Calculated properties

formula & symmetry & system & theory & remark & result & experiment \\
\hline
BaLaGaS4 & P21/m & - & r2SCAN+rVV10 & elastically unstable & theoretical density 4.39 g/cm³ & - \\
Sr2BiRuO6 & C2/m & - & r2SCAN & - & theoretical density 6.75 g/cm³; signed distance to the hull of all other phases (positive above) 35 meV atom⁻¹; cohesion energy 4.95 eV per atom & - \\
CrHfF6 & I4/mmm & - & r2SCAN+U & - & theoretical density 4.13 g/cm³ & - \\
In3S2 & R-3m & - & r2SCAN+rVV10 & - & theoretical density 5.58 g/cm³; signed distance to the hull of all other phases (positive above) 64 meV atom⁻¹; cohesion energy 3.32 eV per atom; N(E_F) 0.16 per eV per atom & - \\
U2W & I4/mmm & - & r2SCAN & - & theoretical density 19.35 g/cm³; mean nearest-neighbour distance 2.838 Å; a-axis length 3.423 Å; c 9.667 Å; average distance from the W site to its 14 nearest neighbors 3.125 Å & - \\
AgHg2InSe4 & Cm & - & r2SCAN+rVV10 & - & theoretical density 6.93 g/cm³; signed distance to the hull of all other phases (positive above) 29 meV atom⁻¹; cohesion energy 2.61 eV per atom & - \\
melt-quenched amorphous As0.36S0.33Se0.31 & - & - & r2SCAN+rVV10 & a learned potential made the glass & mass per unit volume 3.72 g/cm³ & - \\
YLaIrZn & F-43m & - & r2SCAN & - & theoretical density 8.882 g/cm³; mean nearest-neighbour distance 3.089 Å; a-axis length 7.133 Å; average distance from the La site to its 8 nearest neighbors 3.089 Å & - \\
Sr3VSb3 & I-4m2 & - & r2SCAN & - & theoretical density 4.56 g/cm³; signed distance to the hull of all other phases (positive above) 179 meV atom⁻¹; cohesion energy 3.38 eV per atom; N(E_F) 0.50 per eV per atom & - \\
AlCr2TiN4 & P3m1 & - & r2SCAN & - & theoretical density 5.12 g/cm³; signed distance to the hull of all other phases (positive above) 104 meV atom⁻¹; cohesion energy 5.52 eV per atom; N(E_F) 0.26 per eV per atom & - \\
Ba2AgAuIn & Pmmm & superlattice, 1/1 stacking & r2SCAN & - & theoretical density 7.383 g/cm³; mean nearest-neighbour distance 3.157 Å; a-axis length 4.819 Å; cell length b 6.533 Å; c 9.921 Å; average distance d_avg from Ag to the 10 nearest atoms 3.353 Å & - \\
Sr3NiPd8 & R3m & - & PBEsol & - & theoretical density 8.78 g/cm³; signed distance to the hull of all other phases (positive above) 42 meV atom⁻¹; N(E_F) 0.69 per eV per atom & - \\
Al4Si3 & Pmma & - & r2SCAN & - & theoretical density 2.53 g/cm³; signed distance to the hull of all other phases (positive above) 133 meV atom⁻¹; cohesion energy 3.92 eV per atom; N(E_F) 0.32 per eV per atom & - \\
BeSiP2 & Pna21 & - & r2SCAN & - & theoretical density 2.46 g/cm³; signed distance to the hull of all other phases (positive above) -150 meV atom⁻¹; cohesion energy 4.26 eV per atom & - \\
melt-quenched amorphous Al0.51La0.33Ta0.16O1.66 & - & - & r2SCAN+rVV10 & a learned potential made the glass & mass per unit volume 5.36 g/cm³ & - \\
Y2Ag2Zn & Immm & - & r2SCAN+rVV10 & - & theoretical density 6.88 g/cm³; cohesion energy 3.61 eV per atom; N(E_F) 0.619 per eV per atom & - \\
melt-quenched amorphous Se0.53Ge0.31Te0.16 & - & - & r2SCAN+rVV10 & a learned potential made the glass & density (d) 4.510 g/cm³; tensile modulus 18.768 GPa; CN_avg 2.633; average bond length 2.444 Å; formation energy -0.141 eV per atom & - \\
NiScO2 & C2/m & - & r2SCAN & - & theoretical density 4.48 g/cm³; signed distance to the hull of all other phases (positive above) 181 meV atom⁻¹; cohesion energy 6.11 eV per atom & - \\
Yb3Ni7B2 & P63/mmc & - & r2SCAN & - & theoretical density 10.25 g/cm³; signed distance to the hull of all other phases (positive above) -41 meV atom⁻¹; cohesion energy 4.69 eV per atom; N(E_F) 1.18 per eV per atom & - \\
Ag4Sn & I4/m & - & r2SCAN+rVV10 & - & theoretical density 10.10 g/cm³; signed distance to the hull of all other phases (positive above) 11 meV atom⁻¹; cohesion energy 3.22 eV per atom; N(E_F) 0.25 per eV per atom & Ag4Sn (Mg type (hP2), P63/mmc): density = 10 g/cm³ \\
Ba3PbMgUO9 & P4/nmm & - & r2SCAN & - & theoretical density 7.49 g/cm³; signed distance to the hull of all other phases (positive above) 14 meV atom⁻¹; cohesion energy 5.61 eV per atom & - \\
ZnHgSn2O6 & R3 & - & r2SCAN & - & theoretical density 8.280 g/cm³; mean nearest-neighbour distance 2.062 Å; a-axis length 5.429 Å; c 14.13 Å; average distance from the Sn site to its 6 nearest neighbors 2.075 Å & - \\
Ag5In2Cl12 & P-1 & - & r2SCAN & - & theoretical density 4.13 g/cm³; signed distance to the hull of all other phases (positive above) 46 meV atom⁻¹; cohesion energy 2.74 eV per atom & - \\
Sr5GdYAl(BNO2)(BO3)5 & P1 & - & r2SCAN & - & theoretical density 4.60 g/cm³; signed distance to the hull of all other phases (positive above) 52 meV atom⁻¹; cohesion energy 6.51 eV per atom & - \\
Sr4Sn2RuO10 & P21/c & - & r2SCAN & - & theoretical density 6.11 g/cm³; signed distance to the hull of all other phases (positive above) 23 meV atom⁻¹; cohesion energy 5.25 eV per atom; N(E_F) 0.11 per eV per atom & - \\
Li2YSi2 & I4/mmm & - & r2SCAN+rVV10 & - & theoretical density 2.94 g/cm³; signed distance to the hull of all other phases (positive above) 24 meV atom⁻¹; cohesion energy 3.98 eV per atom; N(E_F) 0.23 per eV per atom & - \\
Li2MgSiTe4 & I-42m & - & r2SCAN+rVV10 & - & theoretical density 4.01 g/cm³; cohesion energy 3.19 eV per atom & - \\
Sc3InSe6 & P3m1 & - & r2SCAN+rVV10 & - & theoretical density 4.69 g/cm³; signed distance to the hull of all other phases (positive above) 60 meV atom⁻¹; cohesion energy 4.74 eV per atom & - \\
melt-quenched amorphous Y0.39Si0.33Al0.28O1.66 & - & - & r2SCAN+rVV10 & a learned potential made the glass & mass per unit volume 3.80 g/cm³ & - \\
iridium & - & - & PBEsol & - & theoretical density 22.72 g/cm³; signed distance to the hull of all other phases (positive above) 0 meV atom⁻¹; N(E_F) 0.90 per eV per atom & density = 22.4 g/cm³ (fcc, 293 K) \\
Ru2CrGe & Fm-3m & - & r2SCAN & - & theoretical density 10.23 g/cm³; signed distance to the hull of all other phases (positive above) -165 meV atom⁻¹; cohesion energy 5.29 eV per atom & - \\
Y3ScSi3 & Pnma & - & r2SCAN & - & theoretical density 4.22 g/cm³; signed distance to the hull of all other phases (positive above) 40 meV atom⁻¹; cohesion energy 5.16 eV per atom; N(E_F) 0.74 per eV per atom & - \\